DFT results

With PET-OMat-S (machine-learned potential), we obtain for tetragonal Ge5Si4Sn (I-4m2, #119) a conventional cell volume of 467.4 Å³ and a number of formula units Z of 2. Calculations on NiO(OH) (P-3m1) with r2SCAN+U yield a unit cell volume of 272.0 Å³ and a number of atoms in the cell of 32. With hybrid DFT (HSE06), we obtain for orthorhombic Ag2GeSe4Sr (I222, #23) a cell volume (16 atoms) of 416.6 Å³ and a volume per atom of 26.04 Å³. Calculations on monoclinic AlBi2GaO6 (Pm, #6) with r2SCAN+rVV10 yield a conventional cell volume (10 atoms) of 122.9 Å³. Calculations on orthorhombic Cs2O4Ru (Pnma, #62) with DFT (r2SCAN) yield a cell volume V (Z = 4) of 633.9 Å³. With DFT (PBEsol), we obtain for orthorhombic CCrN2W2 (Amm2, #38) a cell volume V of 113.5 Å³ and a number of formula units Z of 2. Calculations on rhombohedral Cu4MgP2 (R-3m, #166) with DFT (r2SCAN) yield a cell volume (hexagonal axes, Z = 3) of 286.9 Å³. Calculations on Ba3YFe2O8 (P-3m1) with r2SCAN+U yield a conventional cell volume of 231.1 Å³ and a number of formula units Z of 1. Calculations on trigonal CaS2Sr (P-3m1, #164) with r2SCAN+rVV10 yield a volume of the conventional unit cell of 101.1 Å³ and a number of formula units Z of 1. Calculations on SnPt2STe5 (Cm) with r2SCAN+D3(BJ) yield a volume of the conventional unit cell of 469.5 Å³ and a number of formula units Z of 2. Calculations on Ruddlesden-Popper Al2La2O7Sr with DFT (r2SCAN) yield a unit cell volume (24 atoms) of 289.7 Å³. Calculations on hexagonal BeHgS2 (P6_3mc, #186) with PET-OMAD-S (machine-learned potential) yield a cell volume V of 152.8 Å³, a number of atoms in the cell of 8 and a volume per atom of 19.10 Å³. With DFT (PBEsol), we obtain for LaPdGe2Si (I4mm) a unit cell volume (10 atoms) of 190.9 Å³. Calculations on monoclinic CNb2P2 (C2/m, #12) with DFT (LDA) yield a cell volume of 133.3 Å³ and a number of formula units Z of 2. Calculations on BeMn4Se2Te3 (Cm) with DFT (PBEsol) (remark: not the ground state) yield a cell volume V (20 atoms) of 522.7 Å³ and a volume per atom of 26.13 Å³. With PET-OMat-S (machine-learned potential), we obtain for orthorhombic AlGaNP (Pmm2, #25) a cell volume (4 atoms) of 61.97 Å³ and a volume per atom of 15.49 Å³. Calculations on cubic F2Xe (Fm-3m, #225) with rVV10 yield a unit cell volume (Z = 4) of 244.6 Å³. With r2SCAN+rVV10, we obtain for orthorhombic Al5CuNi2 (Imm2, #44) a cell volume of 208.5 Å³, a number of atoms in the cell of 16 and a volume per atom of 13.03 Å³. Calculations on HfNb2Pd15Si3 (Cmmm) with DFT (PBEsol) yield a cell volume V of 634.2 Å³, a number of atoms in the cell of 42 and a volume per atom of 15.10 Å³. With DFT (PBEsol), we obtain for MgZn3S4 (Pm-3m) a unit-cell volume of 129.7 Å³ and a number of formula units Z of 1. Calculations on monoclinic Ga2Se2Te (C2/m, #12) with WC yield a unit-cell volume of 235.5 Å³, a number of formula units Z of 2 and a volume per atom of 23.55 Å³. With GFN1-xTB (tight binding), we obtain for monoclinic AlInP2 (C2/m, #12) a volume of the conventional unit cell of 148.8 Å³ and a number of formula units Z of 2. Calculations on orthorhombic PdSrZn (Pnma, #62) with DFT (r2SCAN) yield a unit-cell volume of 266.5 Å³ and a number of atoms in the cell of 12. With SevenNet-0 (machine-learned potential), we obtain for rhombohedral Cu3IrMg2 (R-3m, #166) a volume of the unit cell (hexagonal axes) of 268.1 Å³, a number of formula units Z of 3 and a volume per atom of 14.89 Å³. Calculations on rhombohedral Cs5O8Y4 (R-3m, #166) with r2SCAN+rVV10 yield a volume of the unit cell (hexagonal axes, 51 atoms) of 1431 Å³. With DFT (r2SCAN), we obtain for trigonal B24LiRu15 (P3m1, #156) a unit-cell volume of 372.8 Å³, a number of atoms in the cell of 40 and a volume per atom of 9.320 Å³. With DFT (r2SCAN), we obtain for tetragonal Ru3TaTi2 (P4/mmm, #123) a volume of the unit cell of 88.97 Å³, a number of formula units Z of 1 and a volume per atom of 14.83 Å³. With r2SCAN+rVV10, we obtain for monoclinic CrCuP2Se6 (C2, #5) a unit cell volume of 443.4 Å³ and a number of formula units Z of 2. With DFT (r2SCAN), we obtain for rhombohedral C2TiW (R3m, #160) a unit cell volume (hexagonal axes, Z = 15) of 610.8 Å³ and a volume per atom of 10.18 Å³. With r2SCAN+rVV10, we obtain for HgCd3Te4 (P-43m) a volume of the conventional unit cell of 277.0 Å³, a number of formula units Z of 1 and a volume per atom of 34.63 Å³. With SevenNet-0 (machine-learned potential), we obtain for orthorhombic AuPdV3 (Fmm2, #42) a conventional cell volume of 284.6 Å³ and a number of formula units Z of 4. With vdW-DF3-opt1, we obtain for NbAu2 (I4/mmm) a unit cell volume of 103.6 Å³ and a number of atoms in the cell of 6.